At the DFT (r2SCAN) level, MnPt6Cu (Fm-3m) shows a largest spin moment within a sphere of 4.07 μB.
At the r²SCAN+U level, FeVMoO$_7$ (P-1) shows a rms displacement along one axis at 298 K (Fe) of 0.084 Å, a rms displacement along one axis at 298 K (V) of 0.079 Å, a rms displacement along one axis at 298 K (Mo) of 0.094 Å and a rms displacement along one axis at 298 K (O) of 0.129 Å.
At the GW (G0W0 from r²SCAN) level, ordered K$_{0.5}$Li$_{1.5}$TiF$_6$ (P312) (start: r²SCAN) shows a calculated band gap of 9.89 eV.
At the r²SCAN+rVV10 level, RbHg$_2$TcBr$_8$ (P-1) shows a magnetic moment of 0.00 μB/atom.